Computed values

| Compound | Space group | Method | Result |
|---|---|---|---|
| CsCON | R-3c | r²SCAN | highest zone-centre vibrational wavenumber excluding the longitudinal-optical (LO) shift 1540 cm⁻¹ |
| LiSrH2F | P4/mmm | r²SCAN | highest zone-centre vibrational wavenumber excluding the longitudinal-optical (LO) shift 1162 cm⁻¹; position of the strongest IR band 620 cm⁻¹; IR intensity ratio I_max/ΣI 49 %; IR intensity of the strongest mode 3012 km/mol per formula unit; summed intensity of all IR-active modes per unit volume 110.82 km/mol per Å³ |
| lanthanum iridium hydride (LaIrH2) | Cmcm | r²SCAN | highest zone-centre vibrational wavenumber excluding the longitudinal-optical (LO) shift 1771 cm⁻¹; lowest optical phonon frequency 78 cm⁻¹; frequency of H vibrating in phase with its periodic images 1218 cm⁻¹ |
| Li5Ru2Al4 | R-3m | r²SCAN | highest zone-centre vibrational wavenumber excluding the longitudinal-optical (LO) shift 499 cm⁻¹; lowest optical phonon frequency 85 cm⁻¹; RMS phonon frequency 303 cm⁻¹ |
| aluminum chloride (AlCl3) | C2/m | r2SCAN+rVV10 | highest zone-centre vibrational wavenumber excluding the longitudinal-optical (LO) shift 448 cm⁻¹; position of the strongest Raman peak between 120 and 400 cm⁻¹ 309 cm⁻¹; differential Raman cross-section per unit volume of the most intense peak between 120 and 400 cm⁻¹ 131.9 10⁻⁹ per cm and steradian; Raman efficiency summed over all non-longitudinal modes between 120 and 400 cm⁻¹ 171.4 10⁻⁹ per cm and steradian; fraction of the full spectrum's integrated Raman intensity due to the strongest line from 120 to 400 cm⁻¹ 76 % |
| intermetallic Li4BaCu3 | P-62m | r²SCAN | highest zone-centre vibrational wavenumber excluding the longitudinal-optical (LO) shift 399 cm⁻¹; lowest optical phonon frequency 39 cm⁻¹; frequency of Ba vibrating in phase with its periodic images 43 cm⁻¹ |
| strontium niobium vanadium oxide (SrNbVO6) | Cm | r²SCAN | highest zone-centre vibrational wavenumber excluding the longitudinal-optical (LO) shift 902 cm⁻¹ |
| Sr2(BN2)(N3) | R-3m | r²SCAN | highest zone-centre vibrational wavenumber excluding the longitudinal-optical (LO) shift 2181 cm⁻¹; position of the strongest Raman peak between 120 and 400 cm⁻¹ 154 cm⁻¹; differential Raman cross-section per unit volume of the most intense peak between 120 and 400 cm⁻¹ 373.0 10⁻⁹ per cm and steradian; Raman efficiency summed over all non-longitudinal modes between 120 and 400 cm⁻¹ 545.5 10⁻⁹ per cm and steradian; fraction of the full spectrum's integrated Raman intensity due to the strongest line from 120 to 400 cm⁻¹ 26 % |